Simulation summary

Task: estimate the r2SCAN result for the 119Sn Mössbauer spectrum of CaCo4Sn4Ge2 (I-42m).
Answer: isomer shift against CaSnO3 or SnO2 (Sn) 1.96 mm/s, quadrupole splitting (Sn) 2.11 mm/s, field gradient Vzz (Sn) -25.3 ×10²¹ V/m² and field gradient's asymmetry (Sn) 0.21

Task: estimate the r2SCAN result for the (001) surface plane of BaFeNiAs₂ (I-4m2) (top layer a half layer of Ba, then As).
Answer: moment within spheres of topmost atoms (Fe) 2.79 μB

Q: What does r2SCAN give for Si₀.₅Ge₀.₅ on (001) Si with P substitution for either Ge or Si at the interface (1.69×10¹⁴ atoms/cm²) (remark: the alloy is an ordered stand-in)?
A: The energy relative to the main interface site (in place of Si, in the interior of Si0.5Ge0.5) is 0.18 eV and the energy relative to the main interface site (in place of Ge, in the interior of Si0.5Ge0.5) is 0.13 eV.

Q: What does r²SCAN with HSE06 band edges give for the Hᵢ defect in strontium tungstate (P4/nbm) (at the allowed chemical potentials that minimize its formation energy)?
A: The formation energy with Fermi level at valence band top (charge +1) is -1.96 eV, the formation energy with Fermi level at valence band top (charge 0) is 2.25 eV and the formation energy with Fermi level at valence band top (charge -1) is 6.14 eV.